{"formula": "WO3", "sg": "P63/mcm", "case": "conduction electrons", "xc": "r²SCAN+SOC", "Seebeck coefficient at 600 K (doping 1e+18 per cm³) [μV/K]": -530, "Seebeck coefficient at 600 K (doping 1e+19 per cm³) [μV/K]": -338, "Seebeck coefficient at 600 K (doping 1e+20 per cm³) [μV/K]": -184, "Seebeck coefficient at 600 K (doping 1e+21 per cm³) [μV/K]": -63}
{"formula": "Bi2TiO5", "sg": "Pnma", "case": "holes", "xc": "HSE06+SOC", "Seebeck coefficient at 600 K (doping 1e+18 per cm³) [μV/K]": 729, "Seebeck coefficient at 600 K (doping 1e+19 per cm³) [μV/K]": 531, "Seebeck coefficient at 600 K (doping 1e+20 per cm³) [μV/K]": 334, "Seebeck coefficient at 600 K (doping 1e+21 per cm³) [μV/K]": 148}
{"formula": "MoO2Cl2·H2O", "sg": "Pmn21", "case": "hole carriers", "xc": "HSE06+SOC", "Seebeck coefficient at 600 K (doping 1e+18 per cm³) [μV/K]": 845, "Seebeck coefficient at 600 K (doping 1e+19 per cm³) [μV/K]": 647, "Seebeck coefficient at 600 K (doping 1e+20 per cm³) [μV/K]": 449, "Seebeck coefficient at 600 K (doping 1e+21 per cm³) [μV/K]": 252}
{"formula": "antifluorite Na2S", "case": "conduction electrons", "xc": "HSE06+SOC", "Seebeck coefficient at 600 K (doping 1e+18 per cm³) [μV/K]": -432, "Seebeck coefficient at 600 K (doping 1e+19 per cm³) [μV/K]": -239, "Seebeck coefficient at 600 K (doping 1e+20 per cm³) [μV/K]": -85}
{"formula": "SrSc2O4", "sg": "Cmcm", "case": "hole carriers", "xc": "r²SCAN+SOC", "Seebeck coefficient at 600 K (doping 1e+18 per cm³) [μV/K]": 812, "Seebeck coefficient at 600 K (doping 1e+19 per cm³) [μV/K]": 614, "Seebeck coefficient at 600 K (doping 1e+20 per cm³) [μV/K]": 416, "Seebeck coefficient at 600 K (doping 1e+21 per cm³) [μV/K]": 224}
{"formula": "La2TeO6", "sg": "P212121", "case": "conduction electrons", "xc": "r²SCAN+SOC", "Seebeck coefficient at 600 K (doping 1e+18 per cm³) [μV/K]": -541, "Seebeck coefficient at 600 K (doping 1e+19 per cm³) [μV/K]": -344, "Seebeck coefficient at 600 K (doping 1e+20 per cm³) [μV/K]": -162, "Seebeck coefficient at 600 K (doping 1e+21 per cm³) [μV/K]": -33}
{"formula": "PtGeS3", "sg": "C2/m", "case": "conduction electrons", "xc": "HSE06+SOC", "Seebeck coefficient at 600 K (doping 1e+18 per cm³) [μV/K]": -460, "Seebeck coefficient at 600 K (doping 1e+19 per cm³) [μV/K]": -267, "Seebeck coefficient at 600 K (doping 1e+20 per cm³) [μV/K]": -108}
{"formula": "AgSnF5", "sg": "C2/c", "case": "conduction electrons", "xc": "HSE06+SOC", "Seebeck coefficient at 600 K (doping 1e+18 per cm³) [μV/K]": -502, "Seebeck coefficient at 600 K (doping 1e+19 per cm³) [μV/K]": -307, "Seebeck coefficient at 600 K (doping 1e+20 per cm³) [μV/K]": -130}
{"formula": "SrBiO3", "sg": "P21/c", "case": "electrons", "xc": "HSE06+SOC", "Seebeck coefficient at 600 K (doping 1e+18 per cm³) [μV/K]": -478, "Seebeck coefficient at 600 K (doping 1e+19 per cm³) [μV/K]": -286, "Seebeck coefficient at 600 K (doping 1e+20 per cm³) [μV/K]": -140, "Seebeck coefficient at 600 K (doping 1e+21 per cm³) [μV/K]": -63}
{"formula": "tetragonal SrZrO3", "sg": "I4/mcm", "case": "hole carriers", "xc": "HSE06+SOC", "Seebeck coefficient at 600 K (doping 1e+18 per cm³) [μV/K]": 818, "Seebeck coefficient at 600 K (doping 1e+19 per cm³) [μV/K]": 620, "Seebeck coefficient at 600 K (doping 1e+20 per cm³) [μV/K]": 422, "Seebeck coefficient at 600 K (doping 1e+21 per cm³) [μV/K]": 229}
{"formula": "NaZn(SO4)F", "sg": "C2/c", "case": "conduction electrons", "xc": "r²SCAN+SOC", "Seebeck coefficient at 600 K (doping 1e+18 per cm³) [μV/K]": -497, "Seebeck coefficient at 600 K (doping 1e+19 per cm³) [μV/K]": -301, "Seebeck coefficient at 600 K (doping 1e+20 per cm³) [μV/K]": -126}
{"formula": "ScF3", "sg": "P6/mmm", "case": "conduction electrons", "xc": "r²SCAN+SOC", "Seebeck coefficient at 600 K (doping 1e+18 per cm³) [μV/K]": -777, "Seebeck coefficient at 600 K (doping 1e+19 per cm³) [μV/K]": -578, "Seebeck coefficient at 600 K (doping 1e+20 per cm³) [μV/K]": -380, "Seebeck coefficient at 600 K (doping 1e+21 per cm³) [μV/K]": -185}